## Mo₂WPt₆Ni₃ in Cmmm, no. 65
DFT-PBEsol results
unit cell volume (Z = 2): 333.2 Å³
volume per atom: 13.88 Å³

## Na₃CrTi₂S₆ in C2/m, no. 12
DFT (r2SCAN) results
cell volume: 434.9 Å³
number of atoms in the cell: 24
volume per atom: 18.12 Å³

## Mn₅Ga₃Ge₂ in Cmcm, no. 63
DFT (r2SCAN) results
unit-cell volume: 611.2 Å³
number of formula units Z: 4

## ScVN₂ in P6₃/mmc, no. 194
DFT (r2SCAN) results
cell volume V (Z = 2): 77.44 Å³

## HfSiO4 in Cmmm
SCAN results
unit cell volume: 120.0 Å³
number of formula units Z: 2
volume per atom: 9.999 Å³

## La₂NiZnC in P4/mmm, no. 123
PET-OMat-S (machine-learned potential) results
unit-cell volume: 106.0 Å³
number of atoms in the cell: 5

## K₂CN₂ in C2/m, no. 12
MS0 results
unit cell volume: 181.9 Å³
number of formula units Z: 2
volume per atom: 18.19 Å³

## kesterite Cu₂ZnGeS₄ in I4̄, no. 82
PET-OMat-S (machine-learned potential) results
unit cell volume: 304.7 Å³
number of atoms in the cell: 16

## KSc₄Zr₄Nb₂C₉F₂ in R3̄m, no. 166
r²SCAN+rVV10 results
conventional cell volume (hexagonal axes, Z = 3): 852.1 Å³

## BaSi in Imma, no. 74
DFT-PBEsol results
unit-cell volume (8 atoms): 221.0 Å³
volume per atom: 27.63 Å³

## MgBeSn₂P₂As₂ in P1, no. 1
HISS+SOC results
unit cell volume: 184.9 Å³
number of atoms in the cell: 8

## HfPt5 in F-43m
SevenNet-0 (machine-learned potential) results
volume of the conventional unit cell (Z = 4): 404.6 Å³
volume per atom: 16.86 Å³

## Mo₄IrPt₂Ni in Amm2, no. 38
MACE-MPA-0 (machine-learned potential) results
cell volume: 234.9 Å³
number of formula units Z: 2

## Al4N2AsSb in Pmm2
PET-OMAD-S (machine-learned potential) results
remark: doubtful: it relaxed to a cell whose proportions differ from the given one's by over 8%
volume of the unit cell: 132.5 Å³
number of formula units Z: 1

## CsLi₂TlSiO₄ in Ima2, no. 46
r²SCAN+rVV10 results
unit cell volume: 520.9 Å³
number of atoms in the cell: 36

## perovskite HoCoO₃
vdW-DF-cx results
unit cell volume: 200.8 Å³
number of formula units Z: 4

## γ-TiCu in P4/nmm, no. 129
DFT-PBE results
volume of the unit cell: 57.80 Å³
number of formula units Z: 2

## face-centered cubic Pb
DFT-PBEsol results
conventional cell volume (4 atoms): 120.2 Å³
volume per atom: 30.04 Å³

## CdI2-type NiO₂
MACE-MPA-0+D3(BJ) (machine-learned potential) results
remark: doubtful: it relaxed to a cell whose proportions differ from the given one's by over 8%
cell volume V (3 atoms): 33.17 Å³

## In₂Al₃P₃Sb₂ in R3m, no. 160
hybrid DFT (HSE06) results
volume of the conventional unit cell (hexagonal axes): 775.0 Å³
number of formula units Z: 3

## ZrPtSe₄ in P2/m, no. 10
PBE+D3(BJ) results
volume of the conventional unit cell: 133.3 Å³
number of atoms in the cell: 6
volume per atom: 22.22 Å³

## Sb₇Te in R3m, no. 160
r²SCAN+D4 results
unit cell volume (hexagonal axes, 24 atoms): 733.9 Å³

## NaCuCo2O4 in P-1
revPBE results
cell volume: 77.73 Å³
number of atoms in the cell: 8
volume per atom: 9.716 Å³

## Sc₆SbAs₂Se₃ in C2/m, no. 12
DFT-PBEsol results
volume of the conventional unit cell (24 atoms): 491.7 Å³

## PoTe₂ in P3̄m1, no. 164
vdW-DF-cx results
unit cell volume (3 atoms): 100.1 Å³
volume per atom: 33.36 Å³

## ScHfSb in P4/nmm, no. 129
DFT (r2SCAN) results
cell volume V (6 atoms): 137.0 Å³

## SrNi₂C₂ in C2, no. 5
DFT (r2SCAN) results
unit cell volume: 850.8 Å³
number of atoms in the cell: 60

## Ta₂O₃F₃ in R3̄m, no. 166
DFT (r2SCAN) results
cell volume (hexagonal axes): 373.0 Å³
number of formula units Z: 3
volume per atom: 15.54 Å³

## 3R-WS₂
r²SCAN+rVV10 results
unit-cell volume (hexagonal axes): 163.1 Å³
number of formula units Z: 3

## LiSrB₃S₆ in Cc, no. 9
DFT-PBE results
cell volume V (44 atoms): 958.8 Å³

## Ni2In2Sb in P-3m1
hybrid DFT (HSE06) results
unit cell volume: 89.62 Å³
number of formula units Z: 1
volume per atom: 17.92 Å³

## Y₄TiMn₃O₁₄ in R3̄m, no. 166
PBE+U results
cell volume (hexagonal axes, 66 atoms): 762.3 Å³
volume per atom: 11.55 Å³